Crystal	Symmetry	Theory	Remark	Result
ZrSi2-type HfGe₂	-	PET-OMat-S (machine-learned potential)	-	unit cell volume (Z = 4) 217.2 Å³
KV₄C₂O₂	P3̄m1	DFT (r2SCAN)	-	conventional cell volume (9 atoms) 96.39 Å³
Mg₄TeSe₂S	P4̄m2	r2SCAN+rVV10	-	volume of the conventional unit cell (8 atoms) 214.0 Å³
Tl₂Si₂O₅	R32	DFT (r2SCAN)	-	cell volume V (hexagonal axes) 474.1 Å³; number of atoms in the cell 27; volume per atom 17.56 Å³
Ta₂NbC₃	C2/m	SevenNet-l3i5 (machine-learned potential)	-	conventional cell volume (24 atoms) 271.6 Å³; volume per atom 11.32 Å³
Ga₃PNSb	P3m1	PET-OMAD-S (machine-learned potential)	-	unit cell volume (6 atoms) 116.5 Å³
C₁₆H₁₄Cr₂O₄Se	C2/c	r2SCAN+rVV10	-	cell volume 1563 Å³; number of formula units Z 4
ZnHg₆Te₇	R3m	DFT-PBEsol	-	unit cell volume (hexagonal axes, 42 atoms) 1413 Å³
TaNb₄N₅	P6̄m2	DFT (LDA)	-	volume of the unit cell 104.9 Å³; number of atoms in the cell 10
LiZrSe₂	P3̄m1	rev-vdW-DF2	-	unit cell volume 80.84 Å³; number of atoms in the cell 4
BaSrSn	F4̄3m	DFT-PBEsol	-	cell volume 535.3 Å³; number of formula units Z 4
Ni₂CuAgSn₂	Amm2	DFT-PBEsol	-	unit cell volume 203.5 Å³; number of atoms in the cell 12; volume per atom 16.96 Å³
NbMo₂S₂Se₄	Cm	rVV10	-	volume of the unit cell 374.5 Å³; number of formula units Z 2
YPt₂Si₂	I4/mmm	hybrid DFT (HSE06)	-	conventional cell volume (10 atoms) 170.3 Å³; volume per atom 17.03 Å³
Hf2Cr3Si	P63/mmc	DFT-PBEsol	-	volume of the unit cell 171.6 Å³; number of atoms in the cell 12
AgSbP₂Se₆	P3̄1c	r2SCAN+rVV10	-	unit cell volume 508.8 Å³; number of formula units Z 2
Y₂O₃	P4̄2₁c	DFT-PBEsol	-	volume of the conventional unit cell (Z = 4) 350.8 Å³
V₂MoO₅	Cc	r2SCAN+U	-	unit-cell volume (32 atoms) 350.7 Å³
Na₃LaCl₆	R3̄	DFT (r2SCAN)	-	volume of the conventional unit cell (hexagonal axes) 849.2 Å³; number of formula units Z 3
Ge₂SSe	Pmn2₁	rev-vdW-DF2	-	cell volume V 177.5 Å³; number of atoms in the cell 8; volume per atom 22.18 Å³
AlB₃As₄	R3m	DFT (r2SCAN)	-	cell volume (hexagonal axes, 24 atoms) 380.4 Å³
Rb2BaMgP2O8	P-3m1	DFT-PBEsol	-	unit cell volume (Z = 1) 193.4 Å³
YScMg4	C2/m	DFT (r2SCAN)	-	unit cell volume (Z = 2) 293.8 Å³; volume per atom 24.48 Å³
CoPtSi₄	P4/mmm	DFT-PBE	-	conventional cell volume (6 atoms) 86.93 Å³
Mg₂RuH₆	Fm3̄m	PET-OMAD-S (machine-learned potential)	-	volume of the conventional unit cell (Z = 4) 284.0 Å³; volume per atom 7.889 Å³
HfPtS₄	P3̄m1	r2SCAN+rVV10	-	conventional cell volume (Z = 1) 123.6 Å³
CuIn₃Sb₂S₂	P4̄m2	hybrid DFT (HSE06)	-	volume of the conventional unit cell (8 atoms) 222.5 Å³
Zr2TiI6	P-1	r2SCAN+rVV10	-	cell volume V 607.0 Å³; number of atoms in the cell 18
HgMn₃Se₃Te	P3m1	DFT (r2SCAN)	not the ground state	volume of the conventional unit cell (8 atoms) 224.7 Å³
ScTaAu8	P4/m	DFT-PBEsol	-	volume of the conventional unit cell 170.3 Å³; number of formula units Z 1
CsRb₂SiF₇	P4/mbm	DFT (r2SCAN)	-	unit cell volume (Z = 2) 378.0 Å³
Ag₃(CO₃)₂	P1̄	r2SCAN+rVV10	-	volume of the unit cell 138.6 Å³; number of atoms in the cell 11